When Ga2Te5 [Cmc21] (at 300 K) is calculated with r²SCAN+rVV10, the median v_g (heat carriers, lowest-κ direction) is 0.93 km/s and the τ_median of heat carriers along the axis of smallest κ is 42 ps.

We ran r²SCAN on Tb2SrS4 [Pnma, no. 62] (T = 300 K) and found that its median group velocity v_g of the heat carriers in the direction of maximum thermal conductivity is 1.6 km/s and its median lifetime of heat-carrying phonons along the direction of highest thermal conductivity is 8.5 ps.

When V2AlC MAX phase [P63/mmc] (at 600 K) is calculated with r²SCAN, the median v_g (heat carriers, lowest-κ direction) is 2.2 km/s and the τ_median of heat carriers along the axis of smallest κ is 8.4 ps.

We ran r²SCAN+U on CaCrP2O7 [P-1] (at 300 K) and found that its median group velocity v_g of the heat carriers in the direction of maximum thermal conductivity is 2.4 km/s and its median lifetime of heat-carrying phonons along the direction of highest thermal conductivity is 1.6 ps.

We ran r²SCAN+rVV10 on ErCl3 [C2/m, no. 12] (T = 300 K) and found that its median v_g (heat carriers, lowest-κ direction) is 0.89 km/s and its τ_median of heat carriers along the axis of smallest κ is 13 ps.

When Li2C2N8·2H2O [P-1, no. 2] (T = 300 K) is calculated with r²SCAN+rVV10, the thermal-conductivity-weighted median phonon group velocity is 3.4 km/s.

When SO3 [P21/c] (at 300 K) is calculated with r²SCAN+rVV10, the median group velocity v_g of the heat carriers in the direction of maximum thermal conductivity is 2.4 km/s.

We ran r²SCAN+U on InCoBa2O5 [P21, no. 4] (T = 300 K) and found that its median v_g (heat carriers, lowest-κ direction) is 1.6 km/s and its τ_median of heat carriers along the axis of smallest κ is 16 ps.